Simulation summary

Formula, Space group, Method, Result, lab value
BiFeO3, P4mm, r²SCAN+U, hull distance 19 meV atom⁻¹; mass per unit volume 7.83 g/cm³; energy of formation including the spin-orbit interaction -1.423 eV/atom, "BiFeO3 (R3c): density = 8.39 g/cm³ (polycrystal, X-ray)"
orthorhombic BaP10, "Cmc2_1, No. 36", r²SCAN, hull distance 0.0 meV atom⁻¹; cohesive energy of the solid 3.61 eV/atom; mass per unit volume 2.94 g/cm³, -
orthorhombic Sr2Ac2S5, "Cmce, No. 64", r²SCAN+rVV10, hull distance 49 meV atom⁻¹; cohesive energy of the solid 5.49 eV/atom; mass per unit volume 5.46 g/cm³; energy of formation including the spin-orbit interaction -2.494 eV/atom, -
LaFeGe2O7, P21/c, r²SCAN+U, hull distance 3 meV atom⁻¹; mass per unit volume 5.26 g/cm³, -